First-principles data

monolayer ZrSe2 on HfN(100)
functional: r2SCAN+rVV10
unrelaxed interfacial cleavage energy: 1.886 J/m^2
interfacial spacing: 2.725 Å
work function Φ of the contact: 2.293 eV
vacuum level shift on adding the 2D layer: 2.659 eV

Al2O3 (alumina), Ni_i diffusion, corundum, q = 0
functional: r²SCAN
remark: this method missed its lab check
3D migration barrier: 1.48 eV

ruthenium nickel silicide (Ru2NiSi) in P4/mmm
functional: r²SCAN
distance between the nearest ruthenium and nickel atoms: 2.51 Å
distance between the nearest ruthenium and silicon atoms: 2.51 Å

Cu2CdSnSe2S2 in Fmm2, In dopant on a Cd site, growth conditions most conducive to defect formation
functional: r2SCAN with HSE06 band edges
defect formation energy at the valence band maximum (q = +1): -0.33 eV
defect formation energy at the valence band maximum (q = 0): 0.51 eV

ZnO (zinc oxide), Zn-vacancy-assisted migration of Zn-site Cd, wurtzite, q = -2
functional: HSE
remark: this method missed its lab check
3D migration barrier: 1.13 eV

Y3Pd2Zn9 intermetallic in Immm
functional: r²SCAN
interband ε2 at 3 eV: 7.3
interband ε2 at 5 eV: 7.3

2H-aluminum nitride, Pd dopant on an Al site
functional: HSE
free-to-bound emission linewidth at room temperature (electron capture in charge state 0): 0.54 eV

TiZn2In intermetallic in P4/mmm
functional: r²SCAN
interband ε2 averaged over 800–2500 nm: 19